r²SCAN gives Ti2SbP [P63/mmc] a Ti 3d orbital occupancy per atom of 3.0, an occupied Ti 3d band center relative to the Fermi level of -2.22 eV, a Sb 5s orbital occupancy per atom of 1.6, an occupied Sb 5s band center relative to the Fermi level of -9.70 eV, a Sb 5p orbital occupancy per atom of 3.7 and an occupied Sb 5p band center relative to the Fermi level of -3.03 eV. r²SCAN+rVV10 predicts that C₃₀H₂₄Mo₄N₆Ni₂O₁₄ [P-1] has a N 2p orbital occupancy per atom of 3.4, an occupied N 2p band centre relative to the VBM of -4.96 eV, a H 1s orbital occupancy per atom of 0.7, an occupied H 1s band centre relative to the VBM of -6.43 eV, a Ni 3d orbital occupancy per atom of 8.2 and an occupied Ni 3d band centre relative to the VBM of -1.59 eV. r²SCAN predicts that LaMgGa₂ [Pnma] has a La 5d orbital occupancy per atom of 2.1, an occupied La 5d band center relative to the Fermi level of -1.65 eV, a La 4f orbital occupancy per atom of 0.1, an occupied La 4f band center relative to the Fermi level of -1.24 eV, a Ga 4s orbital occupancy per atom of 1.2 and an occupied Ga 4s band center relative to the Fermi level of -6.35 eV. r²SCAN+U predicts that Ca₂CoWO₆ [R3] has a Co 3d orbital occupancy per atom of 7.2, an occupied Co 3d band centre relative to the VBM of -2.53 eV, a W 5d orbital occupancy per atom of 3.0, an occupied W 5d band centre relative to the VBM of -5.09 eV, an O 2p orbital occupancy per atom of 5.1 and an occupied O 2p band centre relative to the VBM of -3.11 eV. r²SCAN predicts that Y₄Co₂Pd [Cm] has an Y 4d orbital occupancy per atom of 2.0, an occupied Y 4d band center relative to the Fermi level of -1.71 eV, a Co 3d orbital occupancy per atom of 7.9, an occupied Co 3d band center relative to the Fermi level of -1.90 eV, a Pd 4d orbital occupancy per atom of 9.3 and an occupied Pd 4d band center relative to the Fermi level of -3.56 eV. r²SCAN+rVV10 predicts that La₃P [Pnma] has a La 5d orbital occupancy per atom of 2.3, an occupied La 5d band center relative to the Fermi level of -1.40 eV, a La 4f orbital occupancy per atom of 0.1, an occupied La 4f band center relative to the Fermi level of -1.24 eV, a P 3p orbital occupancy per atom of 3.7 and an occupied P 3p band center relative to the Fermi level of -2.86 eV. r²SCAN predicts that HfMn₂Si₂ [I4/mmm] has a Hf 5d orbital occupancy per atom of 3.2, an occupied Hf 5d band center relative to the Fermi level of -2.85 eV, a Mn 3d orbital occupancy per atom of 5.9, an occupied Mn 3d band center relative to the Fermi level of -2.21 eV, a Si 3p orbital occupancy per atom of 3.1 and an occupied Si 3p band center relative to the Fermi level of -4.00 eV. r²SCAN+U gives NiAlAtO₆ [P4₂nm] a Ni 3d orbital occupancy per atom of 8.1, an occupied Ni 3d band centre relative to the VBM of -2.32 eV, an Al 3p orbital occupancy per atom of 0.6, an occupied Al 3p band centre relative to the VBM of -4.33 eV, an At 6p orbital occupancy per atom of 1.6 and an occupied At 6p band centre relative to the VBM of -6.20 eV. r²SCAN+rVV10 gives C17H13NO4Ti [P21] a C 2p orbital occupancy per atom of 2.7, an occupied C 2p band centre relative to the VBM of -4.59 eV, an O 2p orbital occupancy per atom of 4.7 and an occupied O 2p band centre relative to the VBM of -2.98 eV. r²SCAN gives Li₆Sb₂S₇ [C2/m] a Sb 5s orbital occupancy per atom of 1.6, an occupied Sb 5s band center relative to the Fermi level of -9.56 eV, a Sb 5p orbital occupancy per atom of 2.4, a S 3p orbital occupancy per atom of 5.0 and an occupied S 3p band center relative to the Fermi level of -2.62 eV. r²SCAN gives Sr₂BiScO₆ [R-3] an O 2p orbital occupancy per atom of 5.1 and an occupied O 2p band centre relative to the VBM of -1.48 eV. r²SCAN gives CdReO₄Br [C2/m] a Br 4p orbital occupancy per atom of 5.6 and an occupied Br 4p band centre relative to the VBM of -1.04 eV. r²SCAN gives Pd2GaAs [P21/c] a Pd 4d orbital occupancy per atom of 9.2, an occupied Pd 4d band center relative to the Fermi level of -3.73 eV, a Ga 4s orbital occupancy per atom of 1.2, an occupied Ga 4s band center relative to the Fermi level of -6.71 eV, a Ga 4p orbital occupancy per atom of 2.0 and an occupied Ga 4p band center relative to the Fermi level of -3.70 eV. r²SCAN+U predicts that K4MnMo4O15 [P-3] has a K 3p orbital occupancy per atom of 6.0, an occupied K 3p band centre relative to the VBM of -11.87 eV, a Mn 3d orbital occupancy per atom of 5.1, an occupied Mn 3d band centre relative to the VBM of -1.88 eV, a Mo 4d orbital occupancy per atom of 3.4 and an occupied Mo 4d band centre relative to the VBM of -4.54 eV. r²SCAN gives Yb(OH)₃ [R-3] an Yb 5d orbital occupancy per atom of 1.1, an occupied Yb 5d band centre relative to the VBM of -3.39 eV, an Yb 4f orbital occupancy per atom of 13, an occupied Yb 4f band centre relative to the VBM of -1.32 eV, an O 2p orbital occupancy per atom of 5.0 and an occupied O 2p band centre relative to the VBM of -2.96 eV. r²SCAN predicts that PbGe₂O₆ [P-31m] has a Pb 6s orbital occupancy per atom of 1.0, an occupied Pb 6s band centre relative to the VBM of -7.25 eV, a Pb 6p orbital occupancy per atom of 0.9, an occupied Pb 6p band centre relative to the VBM of -3.79 eV, a Ge 4s orbital occupancy per atom of 0.6 and an occupied Ge 4s band centre relative to the VBM of -7.43 eV. r²SCAN+rVV10 predicts that Sc₅SbTe₅ [C2/m] has a Te 5s orbital occupancy per atom of 1.7, an occupied Te 5s band center relative to the Fermi level of -12.17 eV, a Te 5p orbital occupancy per atom of 4.7 and an occupied Te 5p band center relative to the Fermi level of -3.78 eV. r²SCAN+rVV10 gives TlSe-type TlInS2 [I4/mcm] a S 3p orbital occupancy per atom of 4.6 and an occupied S 3p band centre relative to the VBM of -2.52 eV. r²SCAN predicts that BaSr₆Mg₆ [Immm] has a Ba 5p orbital occupancy per atom of 6.0 and an occupied Ba 5p band center relative to the Fermi level of -14.74 eV. r²SCAN gives La₃Ni₂ [R-3c] a La 5d orbital occupancy per atom of 2.3, an occupied La 5d band center relative to the Fermi level of -1.67 eV, a La 4f orbital occupancy per atom of 0.2, an occupied La 4f band center relative to the Fermi level of -1.51 eV, a Ni 3d orbital occupancy per atom of 8.8 and an occupied Ni 3d band center relative to the Fermi level of -2.10 eV. r²SCAN predicts that CsPt₂B₂ [C2/m] has a Cs 5p orbital occupancy per atom of 6.0, an occupied Cs 5p band center relative to the Fermi level of -10.48 eV, a Pt 5d orbital occupancy per atom of 8.8, an occupied Pt 5d band center relative to the Fermi level of -4.36 eV, a B 2p orbital occupancy per atom of 2.6 and an occupied B 2p band center relative to the Fermi level of -4.92 eV. r²SCAN+rVV10 gives CsTlGeBr₄ [I4mm] a Cs 5p orbital occupancy per atom of 6.0, an occupied Cs 5p band centre relative to the VBM of -8.28 eV, a Tl 6s orbital occupancy per atom of 2.0, an occupied Tl 6s band centre relative to the VBM of -5.14 eV, a Tl 6p orbital occupancy per atom of 0.7 and a Ge 4s orbital occupancy per atom of 1.9. r²SCAN predicts that LaMnN2 [P1] has a La 5d orbital occupancy per atom of 1.5, an occupied La 5d band centre relative to the VBM of -3.31 eV, a La 4f orbital occupancy per atom of 0.2, an occupied La 4f band centre relative to the VBM of -2.33 eV, a Mn 3d orbital occupancy per atom of 5.2 and an occupied Mn 3d band centre relative to the VBM of -3.21 eV. r²SCAN predicts that CoRuGa₂ [P4/mmm] has a Ga 4p orbital occupancy per atom of 2.2 and an occupied Ga 4p band center relative to the Fermi level of -4.29 eV. r²SCAN+rVV10 predicts that InPaSe₃ [Cmcm] has a Se 4p orbital occupancy per atom of 4.3 and an occupied Se 4p band centre relative to the VBM of -2.26 eV. r²SCAN predicts that LiRa2ReO6 [Fm-3m] has a Re 5d orbital occupancy per atom of 3.9, an occupied Re 5d band centre relative to the VBM of -4.39 eV, an O 2p orbital occupancy per atom of 5.0 and an occupied O 2p band centre relative to the VBM of -1.81 eV. r²SCAN predicts that Sc₈Ge₃PTe₄ [R-3m] has a Sc 3d orbital occupancy per atom of 1.8, an occupied Sc 3d band center relative to the Fermi level of -2.50 eV, a Ge 4s orbital occupancy per atom of 1.5, an occupied Ge 4s band center relative to the Fermi level of -8.44 eV, a Ge 4p orbital occupancy per atom of 3.4 and an occupied Ge 4p band center relative to the Fermi level of -1.97 eV. r²SCAN gives PtIn₆Ge₂ [P-62m] a Ge 4s orbital occupancy per atom of 1.5, an occupied Ge 4s band center relative to the Fermi level of -8.09 eV, a Ge 4p orbital occupancy per atom of 2.8 and an occupied Ge 4p band center relative to the Fermi level of -3.15 eV. r²SCAN predicts that NbMnNiIr [Pmmm] has an Ir 5d orbital occupancy per atom of 8.0 and an occupied Ir 5d band center relative to the Fermi level of -3.56 eV. r²SCAN gives SrAu4Ga2Sn [R-3m] a Sn 5s orbital occupancy per atom of 1.7, an occupied Sn 5s band center relative to the Fermi level of -6.98 eV, a Sn 5p orbital occupancy per atom of 2.7 and an occupied Sn 5p band center relative to the Fermi level of -3.30 eV. r²SCAN predicts that PaCo₂Ni [P4/mmm] has a Ni 3d orbital occupancy per atom of 8.8 and an occupied Ni 3d band center relative to the Fermi level of -2.47 eV. r²SCAN predicts that La₂Cu₃InSn₄ [P-4m2] has a Sn 5p orbital occupancy per atom of 3.0 and an occupied Sn 5p band center relative to the Fermi level of -3.23 eV.